We ran r²SCAN on Ti7Co3 (space group P6_3mc, No. 186) and found that its unscreened plasma frequency is 1.66 eV, its root-mean-square Fermi velocity is 1.27 ×10⁵ m/s, its figure of merit ρ_0λ is 24.0 ×10⁻¹⁶ Ω m², its minimum plasma frequency is 1.52 eV, its largest principal value of ω_p is 1.72 eV and its ρλ product along the best axis is 23.1 ×10⁻¹⁶ Ω m².